Ru3OsSb8 in C2/m was studied in GGA-PBEsol, where its conventional cell volume (Z = 2) equals 506.0 Å³.